Calculations on tetragonal ordered Mg0.5Zn0.5PtSn [P-4m2, tetragonal] with r2SCAN+rVV10 yield a density ρ of 9.96 g/cm^3, an energy relative to competing phases of 17 meV/atom, a cohesive energy Ec of 4.38 eV per atom and a density of states at the Fermi level of 0.37 per eV per atom.

With r2SCAN, we obtain for AgNbS2 [P63/mmc] a density ρ of 6.23 g/cm^3 and a cohesive energy Ec of 4.66 eV per atom.

Calculations on monoclinic LiBe4AlN4 [P2/m, monoclinic] with r2SCAN yield a density ρ of 3.01 g/cm^3, an energy relative to competing phases of 28 meV/atom and a cohesive energy Ec of 5.16 eV per atom.

With HSE06, we obtain for rhombohedral Pa8Ni6In [R-3, rhombohedral] a density ρ of 13.13 g/cm^3.

Calculations on monoclinic CuNbN2 [C2/m, monoclinic] with r2SCAN+rVV10 yield a density ρ of 6.23 g/cm^3 and a cohesive energy Ec of 5.74 eV per atom.

Calculations on KZn(CO3)F [P-6c2] with r2SCAN yield a density ρ of 3.36 g/cm^3, an energy relative to competing phases of -34 meV/atom and a cohesive energy Ec of 4.77 eV per atom.

With PBE, we obtain for monoclinic Tl5Hf2F13 [C2/m, monoclinic] a density ρ of 6.10 g/cm^3 and a cohesive energy Ec of 4.72 eV per atom.

In experiments on Sc2Te3 (phase not stated), the density is 5.29 g/cm³ and the cohesive energy is 4.38 eV per atom (heats of formation). With r2SCAN+rVV10, we obtain for orthorhombic Sc2Te3 [Fddd, orthorhombic] a density ρ of 5.29 g/cm^3, an energy relative to competing phases of -50 meV/atom and a cohesive energy Ec of 4.63 eV per atom.

With r2SCAN, we obtain for LiCr2SbO6 [Pmn21] a density ρ of 5.27 g/cm^3 and a cohesive energy Ec of 4.93 eV per atom.

Calculations on trigonal NaCu4S4 [P-3m1, trigonal] with r2SCAN yield a density ρ of 4.46 g/cm^3, a cohesive energy Ec of 3.64 eV per atom and a density of states at the Fermi level of 0.24 per eV per atom.

When Eu2SiO4 (monoclinic, P21/c) is measured, the density is 6.67 g/cm³ (single crystal, 293 K). With PBE, we obtain for monoclinic Eu2SiO4 [P21, monoclinic] a density ρ of 6.08 g/cm^3 and a cohesive energy Ec of 5.87 eV per atom.

Calculations on tetragonal CsNaAgF6 [P4/nmm, tetragonal] with r2SCAN yield a density ρ of 3.64 g/cm^3 and a cohesive energy Ec of 3.03 eV per atom.

With r2SCAN+U, we obtain for SrYCoMnO6 [P-1] a density ρ of 5.76 g/cm^3 and an energy relative to competing phases of 39 meV/atom.

With r2SCAN+rVV10, we obtain for monoclinic NaLi3MoO5 [Cc, monoclinic] a density ρ of 3.64 g/cm^3 and a cohesive energy Ec of 4.85 eV per atom.

When RbTh2(PO4)3 (monoclinic, Cc) is measured, the density is 5.804 g/cm³ (X-ray diffraction). Calculations on RbTh2(PO4)3 [R-3c] with r2SCAN yield a density ρ of 4.31 g/cm^3, an energy relative to competing phases of 47 meV/atom and a cohesive energy Ec of 6.25 eV per atom.

Experiment gives Ta2GaC (P63/mmc) a density of 13.01 g/cm³ (X-ray diffraction). With r2SCAN, we obtain for Ta2GaC MAX phase [P63/mmc, hexagonal] a density ρ of 13.00 g/cm^3, an energy relative to competing phases of -11 meV/atom, a cohesive energy Ec of 7.17 eV per atom and a density of states at the Fermi level of 0.38 per eV per atom.

Calculations on orthorhombic Sr3FeO5 [Immm, orthorhombic] with r2SCAN+U+rVV10 yield a density ρ of 5.21 g/cm^3, an energy relative to competing phases of 89 meV/atom and a density of states at the Fermi level of 0.29 per eV per atom.

Calculations on Li2IBr [P4/nmm] with r2SCAN+D4 yield a density ρ of 3.84 g/cm^3 and an energy relative to competing phases of 24 meV/atom.

With r2SCAN+rVV10, we obtain for monoclinic Ce7N8Te2 [C2/m, monoclinic] a density ρ of 6.96 g/cm^3 and a cohesive energy Ec of 6.06 eV per atom.

With r2SCAN, we obtain for tetragonal Li2HgS2 [P-4m2, tetragonal] a density ρ of 4.69 g/cm^3, an energy relative to competing phases of 44 meV/atom and a cohesive energy Ec of 2.86 eV per atom.

With r2SCAN, we obtain for tetragonal Cs2CaH4 [I4/mmm, tetragonal] a density ρ of 3.13 g/cm^3 and an energy relative to competing phases of -5 meV/atom.

Experimentally, MgIn2S4 (Fd-3m) has a density of 4.132 g/cm³ (spinel, X-ray density). Calculations on normal spinel MgIn2S4 with PBE yield a density ρ of 3.93 g/cm^3 and a cohesive energy Ec of 3.45 eV per atom.

Calculations on Mn4FeH3 [C2/m] with r2SCAN yield a density ρ of 6.26 g/cm^3, a cohesive energy Ec of 3.03 eV per atom and a density of states at the Fermi level of 0.426 per eV per atom.

With PBE, we obtain for tetragonal SrRuSi [P4/nmm, tetragonal] (without spin polarization) a density ρ of 4.79 g/cm^3, a cohesive energy Ec of 4.89 eV per atom and a density of states at the Fermi level of 0.38 per eV per atom.